{"formula": "orthorhombic Al5Pd3Sr", "sg": "Cmcm, #63", "xc": "r²SCAN", "E_hull [meV/atom]": 29, "atomization energy per atom [eV atom⁻¹]": 4.28, "DOS at the Fermi level [per eV per atom]": 0.37, "γ_band [mJ/(mol K²)]": 7.83, "mass density [g/cm³]": 5.31}